Computed values

cubic Y2O3 in Ia-3, complex of a Ge-for-Y substitution and a missing Y atom; DFT (r2SCAN); metastable double acceptor level (-1/-2) above Ev 0.80 eV; metastable triple acceptor level (-2/-3) above Ev 4.01 eV
zinc-blende CdTe, complex of a Na-for-Cd substitution and a Na-for-Cd substitution; hybrid DFT (HSE06) (remark: a lower state of Na_Cd–Na_Cd(0) may be missing); metastable acceptor ionization energy (0/-1) 0.82 eV; metastable acceptor level (0/-1) below Ec 0.69 eV
α-quartz SiO2, complex of an Al-for-Si substitution and H at an interstitial site; DFT (r2SCAN); metastable acceptor ionization energy (0/-1) 6.23 eV
α-Al2O3 in R-3c, Ga on Al's site; PBE0 (remark: some electrons of Ga_Al(-2) may be the host's own); metastable double acceptor level (-1/-2) above Ev 7.57 eV
cubic ZnS, complex of an Al-for-Zn substitution and H at an interstitial site; hybrid DFT (HSE06); metastable double donor level (+2/+1) above Ev 2.11 eV; metastable double donor level (+2/+1) below Ec 1.26 eV; metastable donor level (+1/0) above Ev 0.62 eV; metastable donor ionization energy (+1/0) 2.76 eV
β-SiC, complex of a missing C atom and H at an interstitial site; DFT (r2SCAN) (remark: the atom fills the vacancy); metastable triple donor level (+3/+2) above Ev 0.52 eV
beta-Si3N4 in P63/m, complex of a Hf-for-Si substitution and a Si antisite on the N site; DFT (r2SCAN); metastable double donor level (+2/+1) above Ev 0.83 eV
m-ZrO2, complex of a La-for-Zr substitution and F at an interstitial site; DFT (r2SCAN); metastable double acceptor level (-1/-2) above Ev 0.86 eV